Computed values

ThSb2 [No. 129] was studied in GGA-PBEsol, where its unit cell volume (Z = 2) equals 171.3 Å³.
Within r²SCAN, Ba2B6O9(OH)4 [No. 4] is found to have a unit cell volume of 496.5 Å³ and a number of atoms in the cell of 50.
Lu4SnSiS2 [No. 119] was studied in r²SCAN, where its unit cell volume equals 365.1 Å³ and its number of atoms in the cell equals 16.
Within GAM, Cs2ZnSnTeSe3 [Cm] is found to have a unit cell volume (Z = 2) of 606.7 Å³ and a volume per atom of 37.92 Å³.
Within MACE-MPA-0 (machine-learned potential), CrS [No. 194] (remark: doubtful: it relaxed to a cell whose proportions differ from the given one's by over 8%) is found to have a unit cell volume of 57.01 Å³ and a number of formula units Z of 2.
Within GGA-PBEsol, Ti2ZnSn [Pmmm] is found to have a unit cell volume of 66.82 Å³ and a number of atoms in the cell of 4.
scheelite-type CaMoO4 [I41/a] was studied in r²SCAN, where its unit cell volume (Z = 4) equals 310.8 Å³ and its volume per atom equals 12.95 Å³.
Within PET-OMat-S (machine-learned potential), W4CoAl3 [Cm] is found to have a unit cell volume of 239.8 Å³, a number of formula units Z of 2 and a volume per atom of 14.99 Å³.
Within SevenNet-0 (machine-learned potential), Al5Cu4Ni [No. 12] is found to have a unit cell volume (Z = 2) of 274.7 Å³.
Within GGA-PBEsol, wurtzite-derived beta-CuGaO2 is found to have a unit cell volume (16 atoms) of 186.6 Å³.
Th5Si6 [Cmmm] was studied in r²SCAN, where its unit cell volume (22 atoms) equals 512.4 Å³.
Within r²SCAN, CeSn3 [Pm-3m] is found to have a unit cell volume of 106.3 Å³ and a number of atoms in the cell of 4.